rhombohedral GeSb2Te4 (R3m), silver dopant on an antimony site (site 2 of 2), substituted fraction x = 1/8 | SevenNet-0 (machine-learned potential) (remark: doubtful: it includes the strain energy of another functional's geometry) | energy of substitution 0.37 eV
orthorhombic Cd4STe3 (Pmm2), antimony dopant on a cadmium site (next to 4 Te), substituted fraction x = 1/16 | rMS-RPBEl (remark: doubtful: it includes the strain energy of another functional's geometry) | energy of substitution 2.36 eV
trigonal Ga7AlTe4Se4 (P3m1), lead dopant on a gallium site (site 5 of 7), substituted fraction x = 1/21 | r²SCAN+rVV10 | energy of substitution 1.67 eV
tetragonal GaAl3As2Sb2 (P-4m2), zinc dopant on a gallium site, substituted fraction x = 1/4 | hybrid DFT (HSE06) | energy of substitution 0.75 eV
tetragonal PtAg8 (I4/mmm), lithium dopant on a silver site (next to 10 Ag and 2 Pt), substituted fraction x = 1/24 | hybrid DFT (HSE06) | energy of substitution -0.69 eV
monoclinic Hf2Ti2S5Se3 (Pm), bismuth dopant on a selenium site (site 1 of 3), substituted fraction x = 1/6 | PET-OMat-S+D3(BJ) (machine-learned potential) | energy of substitution 2.14 eV
Ag4InBi (F-43m), Sn substituting for In, 1 in 4 | DFT-LDA (remark: doubtful: it includes the strain energy of another functional's geometry) | energy of substitution -0.17 eV
orthorhombic GeSi2 (Pmna), boron dopant on a silicon site (next to 4 Si), substituted fraction x = 1/16 | AM05 (remark: doubtful: it includes the strain energy of another functional's geometry) | energy of substitution 0.75 eV